Computed values

r²SCAN predicts that Cs2Ni3S4 in Fmmm has a unit cell volume of 883.8 Å³ and a number of formula units Z of 4.